DFT results

Crystal & Symmetry & Functional & Result \\
\hline
Se$_4$Tl$_3$V & I$\bar{4}$3m, cubic & PET-OMat-S (machine-learned potential) & volume of the conventional unit cell 495.5 Å³; number of atoms in the cell 16 \\
GeNSc$_3$ & Pm$\bar{3}$m, cubic & r2SCAN+SOC & unit-cell volume 82.17 Å³; number of formula units Z 1 \\
CdHgS$_2$ & Pna2$_1$, orthorhombic & HSE & unit cell volume 411.7 Å³; number of formula units Z 4 \\
rock-salt ytterbium telluride & - & RPBE & volume of the unit cell 263.8 Å³; number of atoms in the cell 8 \\
NiAu2 & I4/mmm & EAM (force field) & unit-cell volume (Z = 2) 90.30 Å³ \\
O$_6$SbY$_3$ & R3, rhombohedral & SevenNet-l3i5+D3(BJ) (machine-learned potential) & conventional cell volume (hexagonal axes, Z = 3) 444.6 Å³; volume per atom 14.82 Å³ \\
AlPb$_3$Pd$_2$ & Fmm2, orthorhombic & GGA-PBEsol & conventional cell volume (Z = 4) 509.2 Å³; volume per atom 21.22 Å³ \\
CdS$_2$Zn & P3m1, trigonal & GGA-PBEsol & volume of the conventional unit cell (4 atoms) 87.28 Å³ \\
Br$_3$Hg$_2$Te & P2$_1$/c, monoclinic & r2SCAN+D4 & volume of the unit cell 755.5 Å³; number of atoms in the cell 24 \\
Ga$_7$Pt$_3$ & Im$\bar{3}$m, cubic & DFT-LDA & unit-cell volume 658.3 Å³; number of formula units Z 4 \\
Hg$_2$S$_3$Sn$_2$Te & P4mm, tetragonal & r²SCAN & cell volume V (8 atoms) 201.4 Å³ \\
CdO$_4$Zn$_3$ & Pmm2, orthorhombic & PET-OMat-S+D3(BJ) (machine-learned potential) & conventional cell volume 104.9 Å³; number of formula units Z 1 \\